We ran DFT (r2SCAN) on VZn (space group P21/m, #11) and found that its average Bader volume per V atom is 12.7 Å3 and its average Bader volume per Zn atom is 15.0 Å3.